urea (carbamide) by r2SCAN+rVV10 => hull distance 2 meV atom⁻¹, cohesive energy per atom 4.26 eV atom⁻¹, density 1.43 g cm⁻³
α-silver antimony disulfide (C2/c), sulfur antisite on the antimony site by HSE06 (remark: further charges may be stable) => (−1/+1) transition level above the valence band 0.82 eV, (−1/+1) transition level below the conduction band 1.30 eV